Calculated properties

Within r2SCAN + SOC, TaZnAcO5 (C2/c, monoclinic) is found to have a r2SCAN gap with the coupling of 3.92 eV.

A neutral missing oxygen atom in MoHfLi2O6 (Pc, monoclinic) (oxygen-rich environment) was studied in r²SCAN, where its defect formation energy equals 3.53 eV.

Hole carriers in NiY6Br10 (P-1, triclinic) was studied in HSE06 + SOC, where its Seebeck coefficient at 300 K (doping 1e+18 per cm³) equals 584 μV/K, its Seebeck coefficient at 300 K (doping 1e+19 per cm³) equals 387 μV/K, its Seebeck coefficient at 300 K (doping 1e+20 per cm³) equals 197 μV/K and its Seebeck coefficient at 300 K (doping 1e+21 per cm³) equals 49 μV/K.

Within HSE06 + SOC, holes in O3-NaRhO2 (R-3m) is found to have a highest power factor over relaxation time (300 K) of 23 ×10¹⁰ W/(m K² s), a highest power factor over relaxation time (600 K) of 36 ×10¹⁰ W/(m K² s) and a highest power factor over relaxation time (900 K) of 43 ×10¹⁰ W/(m K² s).

Fe2Zn5 (P4/mbm) was studied in r²SCAN, where its resistivity times mean free path along worst axis equals 29.0 ×10⁻¹⁶ Ω m².

Y5S6 (C2/m) was studied in PET-OMat-S (machine-learned potential) (remark: without LO-TO splitting), where its top optical phonon equals 297 cm-1.

Within r²SCAN, Ga3Co (P42/mnm, tetragonal) is found to have a rms displacement along one axis at 0 K (Co) of 0.038 Å and a rms displacement along one axis at 0 K (Ga) of 0.048 Å.

CdK3H5 (I4/mcm, tetragonal) was studied in MACE-MPA-0 (machine-learned potential), where its lowest optical phonon at the zone centre (negative if imaginary) equals 49.61 cm⁻¹.

Within r²SCAN, IrPd5Te4 (C2, monoclinic) (remark: with spin-orbit coupling) is found to have an energy above competing phases of 51 meV/atom.

MnCoNiLi3O6 (C2, monoclinic) was studied in rev-vdW-DF2, where its net moment equals 0.08 μB/atom.

Within r2SCAN+rVV10, MnAuNbS4 (P-3m1) (remark: the magnetic order is undecided) is found to have a largest atomic moment of 3.31 μB, a magnetisation of 0.31 T, a size of the spin polarisation at Fermi level of 47 % and a lead of parallel spins over the best other order of 0.0 meV per magnetic atom.

Within G0W0+BSE, SrSiV2O8 (P-3, trigonal) is found to have a binding energy of the lowest direct exciton of 1.683 eV, an energy of the lowest bright exciton of 4.471 eV and a refractive index at 589 nm with excitons of 1.906.

Within r²SCAN, BiPt7Sb2 (I4/mmm, tetragonal) is found to have an interband ε2 (3 eV) of 17 and an interband ε2 (5 eV) of 7.6.

ZnAuNbTa (Cmm2, orthorhombic) was studied in r²SCAN, where its states at the Fermi level per eV per atom of its element (Ta 5d) equals 0.73, its states at the Fermi level per eV per atom of its element (Nb 4d) equals 0.69, its states at the Fermi level per eV per atom of its element (Au 5d) equals 0.10 and its states at the Fermi level per eV per atom of its element (Zn 3d) equals 0.013.

Y2GeSi2 (Immm, orthorhombic) was studied in r²SCAN (remark: metallic, and in good metals electrons carry most of the heat), where its electronic thermal conductivity by Wiedemann Franz at 300 K equals 27 W/(m K), its bulk over shear modulus equals 1.48, its longitudinal sound speed equals 5.65 km/s, its transverse sound speed equals 3.37 km/s, its mean sound speed equals 3.73 km/s, its Debye temperature equals 404 K and its minimum lattice thermal conductivity equals 0.91 W/(m K).

Within HSE06, a nitrogen dopant on a tellurium site in SnPtTe (Pca21, orthorhombic) (remark: further charges may be stable) is found to have a transition level above valence band (+1/-1) of 0.02 eV and a transition level below conduction band (+1/-1) of 0.15 eV.

Within HSE06, Fe2Ca2O7 (Imma, orthorhombic) is found to have a theoretical least direct gap of 0.36 eV.

ZnPt2Pd2 (Immm, orthorhombic) was studied in r²SCAN, where its interband ε2 (0.5 eV) equals 96, its interband ε2 (0.75 eV) equals 71, its interband ε2 (1 eV) equals 57, its interband ε2 (1.25 eV) equals 44, its interband ε2 (1.5 eV) equals 36 and its interband ε2 (2 eV) equals 23.

Pd3MnMg2 (C2/m, monoclinic) was studied in r²SCAN, where its electrons per atom (filled shells, Mn 3d) equals 5.4, its band centre from the Fermi level (filled shells, Mn 3d) equals -3.56 eV, its electrons per atom (filled shells, Pd 4d) equals 9.6 and its band centre from the Fermi level (filled shells, Pd 4d) equals -3.46 eV.

The 121Sb Mössbauer spectrum of CuPt-ordered In2SbAs (R3m, rhombohedral) was studied in r2SCAN+rVV10, where its isomer shift against InSb (Sb) equals 0.63 mm/s, its quadrupole coupling (Sb) equals -2.13 mm/s, its field gradient Vzz (Sb) equals 4.85 ×10²¹ V/m² and its field gradient's asymmetry (Sb) equals 0.00.

U2CeK3Te6 (C2/m, monoclinic) was studied in r2SCAN+rVV10 shifted to the HSE06 gap, where its theoretical onset above band gap equals 0.03 eV, its onset of direct absorption at 10 per μm equals 1.54 eV, its direct absorption at 589 nm equals 8.6 per μm and its efficiency of an ideal solar cell 0.5 μm thick by direct absorption equals 32.4 %.

Within r²SCAN, AgPdSr2P2 (P-6m2, hexagonal) is found to have a colour CIELAB (L*) of 63, a colour CIELAB (a*) of -6, a colour CIELAB (b*) of -8 and a colour CIELAB (C*) of 11.

Within PBEsol+DMFT, Ag7Co (Fm-3m, cubic) (remark: not the ground state) is found to have a largest lasting moment of a d shell in the paramagnet of 1.890 μB and a largest instantaneous moment of a d shell of 1.964 μB.

Zn9Ni3Hf (C2/m, monoclinic) was studied in r²SCAN, where its states at the Fermi level equals 0.35 per eV per atom.